DFT results

Q: What does r2SCAN+rVV10 and r2SCAN give for GaPTeSe3 [#1]?
A: The electron Frohlich coupling is 0.756, the electron polaron binding is 16 meV, the electron polaron mass is 0.67 m_e, the hole Frohlich coupling is 0.793, the hole polaron binding is 17 meV and the hole polaron mass is 0.68 m_e.